Calculated properties

compound, space group, method, result
TiVCr4, F-43m, r2SCAN, cell volume 306.5 Å³; number of formula units Z 4
PuOF, P4/nmm, r2SCAN, unit cell volume 90.12 Å³; number of formula units Z 2